Calculated properties

According to r²SCAN+rVV10, hexagonal lanthanum(0001)/cubic barium fluoride (111) (remark: this method failed a lab check: work of separation) has a work of interfacial separation of 0.524 J m⁻².